Ti2Nb5Mo4 [C2/m, #12] | Meep, on r2SCAN | contrast of the mask's dense lines 90.9 % | mask's difference in best focus between two pitches 14.3 nm
RbZnScTe3 [Cmcm] | r2SCAN+rVV10 | mean Bader basin volume (Rb) 28.7 Å³ | mean Bader basin volume (Zn) 15.8 Å³ | mean Bader basin volume (Sc) 11.9 Å³ | mean Bader basin volume (Te) 44.6 Å³
Mn3Co5 [Cmmm, #65] | r2SCAN meta-GGA | resistivity times mean free path along worst axis 15.8 ×10⁻¹⁶ Ω m² | spin polarisation of current 87 %
Cs3Re4O4(PO4)3 [P-43m] | r2SCAN meta-GGA | shear modulus 31.6 GPa | Young's modulus 81.7 GPa | Poisson ratio 0.29 | density 5.44 g/cm³ | hydrostatic bulk modulus 65.7 GPa | universal anisotropy index 3.1
Th2OsInPb [P2_1/m, #11] | r2SCAN meta-GGA | unscreened plasma energy of free electrons 3.62 eV | least unscreened plasma energy over polarisations 2.55 eV | lowest plasmon 13.14 eV | plasmonic quality −ε1/ε2 at 633 nm 0.19 | sunlight absorbed by an opaque piece 38 % | daylight through a 10 nm film 23 %
HfCu2Ga2 [P4/nmm, #129] | r2SCAN meta-GGA | interband ε2 (0.5 eV) 55 | interband ε2 (0.75 eV) 47 | interband ε2 (1 eV) 33 | interband ε2 (1.25 eV) 22 | interband ε2 (1.5 eV) 16 | interband ε2 (2 eV) 15
Na3YBi2Te6 [C2/m, #12] | r2SCAN+rVV10 | electrons per atom (filled shells, Te 5p) 4.7 | band centre from the valence band top (filled shells, Te 5p) -1.63 eV
Ca2Pt6Ge3 [P-62m, #189] | r2SCAN meta-GGA | calculated band gap 0.0 eV
CsCaI2Br [P4/mmm] | r2SCAN shifted to the HSE06 gap + spin-orbit coupling | refractive index at 589 nm (across c) 1.86 | refractive index at 589 nm (along c) 1.83
Ba3YB9O18 [P63/m] | r2SCAN meta-GGA | distance to the next valence band 0.00 eV
tetragonal BaTiO3(100) with a cubic SrO(100) overlayer | r2SCAN+rVV10 with HSE06 band edges | valence offset (film less substrate) 0.18 eV | conduction offset (film less substrate) 1.67 eV
MgSn(PO4)2 [C2/m, #12] | r2SCAN shifted to the HSE06 gap | onset of direct absorption at 1 per μm 5.90 eV | calculated onset above band gap 0.95 eV | onset of direct absorption at 10 per μm 6.58 eV | direct absorption at 589 nm 0.00 per μm | efficiency of an ideal solar cell 0.5 μm thick by direct absorption 0.0 %
LaNi2Ir [R3m, #160] | r2SCAN meta-GGA | mean Bader basin volume (La) 22.7 Å³ | mean Bader basin volume (Ni) 15.2 Å³ | mean Bader basin volume (Ir) 22.4 Å³
TaNi2 on AlP(110) | r2SCAN meta-GGA | interface energy 1.01 J/m²
RhSnTe [P2_1/c, #14] | r2SCAN meta-GGA | elastic constant (C44) 56.6 GPa | elastic constant (C55) 52.9 GPa | elastic constant (C66) 76.4 GPa | elastic constant (C15) 6.1 GPa | elastic constant (C25) -12.7 GPa | elastic constant (C35) -22.3 GPa
ordered SnZnSe1.5Te0.5 [Cm, #8] | PET-OMAD-S (machine-learned potential) | lowest optical phonon at the zone centre (negative if imaginary) 34.66 cm⁻¹